Computed values

At the DFT-r2SCAN level, the (100) face of lutetium oxide Lu2O3 in Pbcn shows a surface energy per unit area of 1.36 J/m². At the DFT-HSE06 level, the (010) face of GeN2Zn in P2_1/c (outermost layer GeN2Zn, subsurface GeN2Zn, from the bulk band edges) shows a CBM depth below vacuum of 3.59 eV. According to DFT-PBEsol, the palladium hafnium selenide Pd3HfSe5 in R3 has a C33 of 99.92 GPa, a C44 of 57.12 GPa, a Poisson's ratio ν_H in the Hill approximation of 0.341, a polycrystalline longitudinal sound velocity of 4.090 km/s, a transverse elastic wave velocity in the polycrystal of 2.009 km/s and a Debye temperature (elastic) of 252.0 K. At the r2SCAN with HSE06 band edges level, a Bi antisite on the La site (BiLa) in barium lanthanum bismuth oxide Ba2LaBiO6 in C2/m (defect formation energy minimized over growth conditions) (remark: further charges may be stable) shows a defect formation energy ΔH_D,q (q = +2, E_F = E_V) of -3.47 eV and a defect formation energy ΔH_D,q (q = +1, E_F = E_V) of -1.59 eV. According to WC, As4Ga5P in R-3m (remark: doubtful) has a density of states within about 0.2 eV of the Fermi energy of 0.535 states/eV per atom. According to DFT-r2SCAN, YNiRhSi2 in I-4m2 has a stiffness matrix element C11 of 243 GPa, a stiffness matrix element C12 of 86.9 GPa, a stiffness matrix element C13 of 117 GPa, a stiffness matrix element C33 of 252 GPa, a stiffness matrix element C44 of 97.2 GPa and a stiffness matrix element C66 of 73.2 GPa. According to DFT-PBEsol, Br6STl2 in Fm-3m (remark: doubtful) has a direction-averaged hole mass m_h (harmonic mean) of 0.977 m_0. At the DFT-r2SCAN level, CeO5SiSr in C2/c shows a ΔE_hull of 99 meV/atom, an atomisation energy per atom of 6.42 eV atom⁻¹ and a density ρ of 4.69 g/cm^3. At the r2SCAN + spin-orbit coupling level, holes in the valence band of tungsten hydride WH in P6_3/mmc (remark: The undoped crystal's own electrons and holes change the coefficient by 10 μV/K or more up to 10²¹ per cm³ at 300 K, up to 10²¹ at 600 K and up to 10²¹ at 900 K, and the second set's often at heavier doping and lower temperature too. Those values hang on the overlap, and on giving electrons and holes the same relaxation time. r2SCAN can close a real gap) shows a maximum power factor per unit relaxation time (PF/τ) at 300 K of 0.41 ×10¹⁰ W/(m K² s), a maximum power factor per unit relaxation time (PF/τ) at 600 K of 0.77 ×10¹⁰ W/(m K² s) and a maximum power factor per unit relaxation time (PF/τ) at 900 K of 1.1 ×10¹⁰ W/(m K² s). At the r2SCAN+rVV10 level, the rubidium indium bromide Rb2InBr3 in C2/c shows a ΔE_hull of 32 meV/atom, an atomisation energy per atom of 3.00 eV atom⁻¹ and a density ρ of 3.82 g/cm^3. At the DFT-r2SCAN level, La3IrAl3Si2 in P-62m shows an unscreened Drude plasma energy of 2.55 eV, a smallest eigenvalue of the unscreened plasma frequency tensor of 2.27 eV, a lowest bulk plasmon energy of 14.06 eV, a total solar absorptance of an opaque surface of 49 %, a daylight transmission at 10 nm thickness of 19 % and a width of the energy range where the principal components of Re ε differ in sign of 0.03 eV. At the r2SCAN shifted to the HSE06 gap level, the barium zirconium tin oxide Ba2ZrSnO6 in Fm-3m shows an energy at which direct absorption first reaches 10 per micrometre of 6.63 eV, a 589 nm absorption coefficient due to k-conserving transitions of 0.00 per μm and a η_max of an ideal 0.5 μm thick solar cell (direct transitions only) of 0.0 %. At the HISS+SOC level, the scandium telluride Sc3Te in Cmcm shows a calculated bandgap of 0.00 eV. According to DFT-r2SCAN, intermetallic In4Ga5Sn2 in P2/m has an unscreened Drude plasma energy of 6.75 eV, a smallest eigenvalue of the unscreened plasma frequency tensor of 6.55 eV, a lowest bulk plasmon energy of 12.48 eV, a plasmonic FOM (−Re ε/Im ε) at 633 nm of 1.8, a total solar absorptance of an opaque surface of 14 % and a daylight transmission at 10 nm thickness of 13 %. At the r2SCAN+rVV10 level, the potassium lithium neptunium telluride K2Li2NpTe4 in C2/m shows an atomisation energy per atom of 3.47 eV atom⁻¹, a density ρ of 4.90 g/cm^3 and a DFT+SOC formation energy of -1.238 eV atom⁻¹. At the DFT-r2SCAN level, the manganese iron sulfide MnFe2S4 in Pmn2_1 shows a mean atomic volume of 21.3 Å³/atom. At the DFT-HSE06 level, the (11-20) surface of SrCaCu2As2 in P-3m1 (4.2 Å film) shows a calculated bandgap of 1.44 eV. According to DFT-r2SCAN, the titanium niobium nitride TiNbN2 in P4/mmm has a dω/dP of the highest-frequency phonon of 3.7 cm-1/GPa, a Gruneisen parameter of the highest phonon mode of 2.13, a minimum of −∂ln ω_i/∂ln V over modes with ω_i ≥ 50 cm-1 of 1.23 and a K_0 of 310 GPa. At the DFT-r2SCAN level, the potassium chromium sulfide KCr3S5 in C2/m shows a K a-axis RMS displacement at 298 K of 0.148 angstrom, a r.m.s. amplitude of vibration of potassium parallel to the b axis at 298 K of 0.122 angstrom, a r.m.s. amplitude of thermal vibration of K along the c-axis at T = 298 K of 0.143 angstrom, a Cr a-axis RMS displacement at 298 K of 0.081 angstrom, a r.m.s. amplitude of vibration of chromium parallel to the b axis at 298 K of 0.070 angstrom and a r.m.s. amplitude of thermal vibration of Cr along the c-axis at T = 298 K of 0.076 angstrom. According to DFT-r2SCAN, the sodium gallium indium chloride NaGaIn2Cl6 in R-3 has an effective mass of electrons of 0.71 m_0. According to r2SCAN+rVV10, the barium nickel bismuth arsenide BaNiBiAs in P4/nmm has an unscreened Drude plasma energy of 4.79 eV, a smallest eigenvalue of the unscreened plasma frequency tensor of 1.05 eV, a lowest bulk plasmon energy of 11.99 eV, a plasmonic FOM (−Re ε/Im ε) at 633 nm of 0.73 and a total solar absorptance of an opaque surface of 41 %. According to r2SCAN+U, As2CoCu2O8 in P-1 has a separation of the two highest valence bands in the VBM spin channel of 0.26 eV. According to r2SCAN+rVV10 shifted to the HSE06 gap, intermetallic Li2Sr3Mg2Bi4 in P-3m1 has a calculated onset energy in excess of the band gap E_g of 0.10 eV, an energy at which direct absorption first reaches 10 per micrometre of 2.14 eV, a 589 nm absorption coefficient due to k-conserving transitions of 8.1 per μm and a η_max of an ideal 0.5 μm thick solar cell (direct transitions only) of 29.4 %. At the DFT-r2SCAN level, glassy SiYON (23.2 at.% Si, 13.6 at.% Y, 56.3 at.% O and 7 at.% N) (remark: a learned potential made the glass) shows a formation energy of -3.013 eV atom⁻¹.